First-principles data

optB88-vdW predicts that palladium diantimonide (PdSb₂) (Fm3̄m, No. 225) has a lowest optical phonon at the zone centre (negative if imaginary) of 108.9 cm⁻¹.